C₁₈H₁₆B₂F₈N₄ (space group P-1, no. 2)
functional: r2SCAN+rVV10
mean electron effective mass: 6.20 m_e

Sm3Re2O9 (space group P-1)
functional: DFT-r2SCAN
mean electron effective mass: 2.50 m_e